B1 scandium monosulfide (+1% biaxial strain in the (111) plane) was studied in DFT-r2SCAN, where its near-Fermi-level density of states (DOS, window half-width ≈ 0.2 eV) equals 0.520 states/eV per atom, its avg. Fermi velocity vF equals 7.379 10⁵ m/s, its unscreened plasma energy averaged over polarisation directions equals 6.586 eV, its ωp (basal plane) equals 6.576 eV, its bare c-axis plasma frequency ωp,c equals 6.605 eV and its (ρλ)_avg over directions equals 8.855 10⁻¹⁶ Ω m².
Within SCAN, HfWRuC in P6̄m2, #187 is found to have a near-Fermi-level density of states (DOS, window half-width ≈ 0.2 eV) of 0.436 states/eV per atom.